Calculated properties

TaHf6 (I4/mmm) by PET-MAD-S 1.6 (machine-learned potential) -> unit-cell volume (Z = 2) 304.5 Å³
MgTa2B6 (P6/mmm) by PBEsol -> unit-cell volume (Z = 1) 81.05 Å³, volume per atom 9.005 Å³
VRu2WN4 (No. 156) by r2SCAN -> unit-cell volume (8 atoms) 77.73 Å³
rock-salt ScS (No. 225) by PW91 -> unit-cell volume (Z = 4) 141.7 Å³
Ba2CrMnRu2H12 (No. 7) by r2SCANh -> unit-cell volume 412.6 Å³, number of atoms in the cell 36, volume per atom 11.46 Å³
TlCu3O2 (No. 3) by PBEsol -> unit-cell volume (Z = 2) 188.1 Å³, volume per atom 15.67 Å³
Ta4VRu5 (No. 123) by r2SCAN -> unit-cell volume 152.6 Å³, number of atoms in the cell 10
In2SeS (R3m) by LDA -> unit-cell volume (hexagonal axes) 313.4 Å³, number of atoms in the cell 12
Lu3B2N2 (No. 166) by r2SCAN -> unit-cell volume (hexagonal axes, Z = 3) 258.9 Å³
luzonite-type In3GaAs4 (P-43m) by PET-MAD-S 1.6 (machine-learned potential) -> unit-cell volume 215.7 Å³, number of formula units Z 1, volume per atom 26.96 Å³
B6NP2As3 (No. 156) by GFN1-xTB (tight binding) -> unit-cell volume (Z = 1) 139.1 Å³, volume per atom 11.59 Å³
B19 TiAu (Pmma) by MACE-MPA-0 (machine-learned potential) -> unit-cell volume 68.06 Å³, number of atoms in the cell 4